Calculated properties

According to DFT-PBEsol, wurtzite ZnS (P63mc) (+1.6% uniaxial strain along [0001]) has a mean transverse normal strain of -0.384 %.